Computed values

| compound | space group | system | functional | result |
|---|---|---|---|---|
| Pd8Bi2As | C2/m | - | r2SCAN meta-GGA | computed E_gap 0.00 eV |
| Pb2SeTe | I41/amd | (110) surface, 8.9 Å film | TASK | CBM depth below vacuum 2.90 eV |